Computed values

Crystal & Symmetry & Case & Functional & Remark & Result \\
\hline
Nb2S9 & P-1 & F on S's site, site 2i at 0.4 0.09 0.21 & r²SCAN+rVV10 with HSE06 band edges & - & PL band width W(300 K) for electron capture by the 0 state 0.26 eV \\
β-gallium oxide & - & point defect v$_{O}$, atomic position 4i: 0.16, 0, 0.61 & r²SCAN with HSE06 band edges & further charges may be stable & full width at half maximum of the emission band at room temperature for hole capture at charge 0 0.65 eV \\
C-type lutetium oxide & - & point defect Lu$_{i}$ & HSE & further charges may be stable & full width at half maximum of the emission band at room temperature for hole capture at charge +2 0.60 eV \\
Pr4Ga2O9 & P21/c & O vacancy, site 4e at 0.42 0.0 0.11 & r²SCAN with HSE06 band edges & further charges may be stable & full width at half maximum of the emission band at room temperature for hole capture at charge +1 0.58 eV \\
lanthanum niobate & No. 88 & point defect Zr$_{La}$ & r²SCAN with HSE06 band edges & further charges may be stable & full width at half maximum of the emission band at room temperature for hole capture at charge 0 0.65 eV \\
Ca6Sb2AsP & P21/c & Sb vacancy & r²SCAN+rVV10 with HSE06 band edges & - & PL band width W(300 K) for electron capture by the +2 state 0.31 eV \\
barium indium oxide Ba$_{8}$In$_{8}$O$_{19}$ & No. 8 & point defect v$_{In}$, 2a position with (x, y, z) = (0.75, 0, 0.33) & r²SCAN with HSE06 band edges & further charges may be stable & PL band width W(300 K) for electron capture by the 0 state 0.53 eV \\
Sr6TiO8 & Fm-3m & Sr vacancy & r²SCAN with HSE06 band edges & - & PL band width W(300 K) for electron capture by the -1 state 0.67 eV \\